Calculated properties

r2SCAN meta-GGA predicts that PdGeO4 (#10) has a theoretical electronic band gap of 0.5 eV. rVV10 predicts that Bi4S3OCl4 (#156) has a theoretical electronic band gap of 1.6 eV. HSE06 hybrid DFT predicts that BiC3N3H6S6 (P-1) has a theoretical electronic band gap of 3.3 eV. DFT (PBEsol) predicts that Cs2PbHgCl6 (#225) (-3.6% [111] uniaxial strain) has a theoretical electronic band gap of 1.2 eV.